With r²SCAN, we obtain for Rb2USi4O12 [P-1] a one-dimensional rms displacement of Rb atoms at 298 K of 0.185 Å, a one-dimensional rms displacement of U atoms at 298 K of 0.093 Å, a one-dimensional rms displacement of Si atoms at 298 K of 0.095 Å and a one-dimensional rms displacement of O atoms at 298 K of 0.130 Å.
Calculations on neodymium yttrium nitride (NdYN2) [Pna21] with r²SCAN yield a ρ of 5.83 g/cm^3 and an E_hull (compound itself excluded from the hull) of 105 meV/atom.
With r2SCAN+rVV10, we obtain for C18H22Br4Hg2S2 [P-1] a number of 4p electrons per bromine atom in filled states of 5.6 and a Br 4p-band center vs. VBM (occupied states) of -1.15 eV.
Calculations on sodium molybdenum chloride (Na3MoCl6) [P-31c] with r2SCAN+rVV10 yield a max. atomic moment of 2.06 μ_B, a saturation magnetisation μ_0M_s of 0.00 T and a ferromagnetic stabilization energy relative to the lowest competing magnetic order of -1 meV per magnetic atom.
Calculations on HfZrFeIr [F-43m] with r²SCAN yield a heat of formation of -0.60 eV/atom.
Calculations on Zn6InSn intermetallic [P-6m2] with GGA-PBEsol yield a lowest Γ-point phonon frequency excluding acoustic modes (imaginary reported as negative) of 23.04 cm-1.
With HSE, we obtain for LiTlCuF6 [P-31c] a theoretical band gap of 3.24 eV.
Calculations on Re3FeIr2 intermetallic [P-6m2] with r²SCAN yield a max. atomic moment of 2.65 μ_B, a saturation magnetisation μ_0M_s of 0.00 T, an unsigned degree of spin polarisation at EF of 0.00 % and a ferromagnetic stabilization energy relative to the lowest competing magnetic order of -211 meV per magnetic atom.